First-principles data

Compound & Space group & Theory & Unit-cell volume (Z = 1) [Å³] \\
\hline
Hg$_3$SeTe$_2$ & P3m1 & PET-OMat-S (machine-learned potential) & 209.3 \\